DFT results

Calculations on Ir1 Pt1 Zn1 Zr1 (space group I-4m2, No. 119) with HSE06 yield a unit cell volume (8 atoms) of 126.7 Å³.

Calculations on B2 Cr1 Nb1 (space group Pm, No. 6) with r2SCAN yield a unit cell volume of 39.54 Å³ and a number of atoms in the cell of 4.

With r2SCAN, we obtain for Al4 As3 Bi3 Ga2 (space group P3m1, No. 156) a cell volume V (12 atoms) of 327.8 Å³ and a volume per atom of 27.32 Å³.

Calculations on TiNb11 (space group Cmmm) with PET-OMat-S (machine-learned potential) yield a unit cell volume (Z = 2) of 436.8 Å³.

Calculations on As1 Er1 O4 (space group I41/a, No. 88) with MACE-MPA-0 (machine-learned potential) yield a cell volume V of 285.2 Å³, a number of formula units Z of 4 and a volume per atom of 11.89 Å³.

Calculations on Sn2Si3 (space group R3m) with HSE06 yield a unit cell volume (hexagonal axes) of 769.2 Å³, a number of formula units Z of 6 and a volume per atom of 25.64 Å³.

Calculations on Rb2TeI6 (space group Fm-3m) with vdW-DF3-opt2 yield a unit-cell volume (36 atoms) of 1531 Å³ and a volume per atom of 42.53 Å³.

With vdW-DF2, we obtain for As3 Sr1 (space group C2/m, No. 12) a conventional cell volume (16 atoms) of 460.5 Å³.

With HSE06, we obtain for Cu2 Ge2 La1 (space group I4/mmm, No. 139) a cell volume of 182.4 Å³ and a number of atoms in the cell of 10.

Calculations on Ge1 Ru3 Sc1 (space group P4/nmm, No. 129) with r2SCAN yield a cell volume V (Z = 2) of 156.7 Å³.

With r2SCAN+rVV10, we obtain for C13H14N6O2 (space group P-1) a unit cell volume of 633.5 Å³, a number of atoms in the cell of 70 and a volume per atom of 9.050 Å³.

Calculations on Fe5 Ni3 Pd1 Pt1 (space group Amm2, No. 38) with EAM (force field) yield a cell volume of 238.6 Å³ and a number of formula units Z of 2.

With SOGGA, we obtain for B1 C1 In2 Ir2 Ni4 (space group I4/mmm, No. 139) a cell volume V (20 atoms) of 245.6 Å³ and a volume per atom of 12.28 Å³.

Calculations on Co1 Cs1 O2 (space group P21, No. 4) with r2SCAN+U yield a unit cell volume (16 atoms) of 291.8 Å³.

Calculations on cubic perovskite CaHfO3 with RPBE yield a conventional cell volume of 70.82 Å³, a number of formula units Z of 1 and a volume per atom of 14.16 Å³.

With PBE, we obtain for Al1 In1 (space group P4/mmm, No. 123) a cell volume of 44.49 Å³, a number of atoms in the cell of 2 and a volume per atom of 22.25 Å³.

Calculations on F6 Li8 S1 (space group R-3, No. 148) with r2SCAN+D4 yield a unit cell volume (hexagonal axes, Z = 3) of 468.9 Å³.

Calculations on Cu2NiV2O8 (space group C2/m) with r2SCAN+U yield a unit cell volume of 286.8 Å³ and a number of formula units Z of 2.

Calculations on Au5 Si3 (space group Pnc2, No. 30) with PBEsol yield a volume of the unit cell (Z = 2) of 284.2 Å³.

With PET-MAD-S 1.6 (machine-learned potential), we obtain for Nb1 P1 Zr1 (space group Pnma, No. 62) a unit cell volume (12 atoms) of 205.8 Å³ and a volume per atom of 17.15 Å³.

Calculations on Ag1 Cl6 Cs1 Sn1 (space group P312, No. 149) with rSCAN yield a unit-cell volume (9 atoms) of 309.2 Å³ and a volume per atom of 34.35 Å³.

Calculations on AlSCl (space group P3m1) with r2SCAN+D3(BJ) yield a unit cell volume (3 atoms) of 69.61 Å³.

Calculations on F2 Mn2 O1 S2 Sr2 (space group I4/mmm, No. 139) with HISS yield a unit-cell volume of 306.4 Å³, a number of atoms in the cell of 18 and a volume per atom of 17.02 Å³.

Calculations on ZrSiO4 (space group I41/amd) with RPBE yield a conventional cell volume of 274.3 Å³, a number of formula units Z of 4 and a volume per atom of 11.43 Å³.

Calculations on alpha-cristobalite-like CO2 (space group P41212) with PET-OMat-S (machine-learned potential) yield a unit cell volume (Z = 4) of 93.92 Å³.

With r2SCAN, we obtain for Co1 S1 Sb1 (space group Pca21, No. 29) a conventional cell volume of 199.2 Å³ and a number of formula units Z of 4.

Calculations on Ag1 Ca15 Ge16 N32 (space group I-4, No. 82) with r2SCAN yield a cell volume V of 1684 Å³ and a number of formula units Z of 2.

With PBEsol, we obtain for Be1 Si1 Ta1 (space group P63/mmc, No. 194) a unit cell volume (6 atoms) of 75.61 Å³.

With PET-OMat-S (machine-learned potential), we obtain for C3 Nb2 Ta1 (space group P-3m1, No. 164) a conventional cell volume (Z = 1) of 68.21 Å³.

Calculations on I1 Sb1 Te1 (space group C2/m, No. 12) with PBE yield a unit cell volume of 477.1 Å³ and a number of atoms in the cell of 12.

With PBEsol, we obtain for Ag1 Cu1 In2 Te4 (space group I-42m, No. 121) a unit cell volume (Z = 2) of 499.6 Å³.

With PBE, we obtain for C1 Pb1 Sn1 Ti1 (space group P3m1, No. 156) a conventional cell volume (8 atoms) of 174.0 Å³.